DFT results

1. cubic tantalum carbide (100) on top of monoclinic scandium tantalate (010): r²SCAN+rVV10 (remark: this method failed a lab check: work of separation) work of separation 1.13 J/m²
2. tetragonal bismuth oxychloride (001) on top of orthorhombic platinum tetrafluoride (010): r²SCAN+rVV10 work of separation 0.218 J/m², shortest distance across 2.86 Å, interface dipole -1.40 eV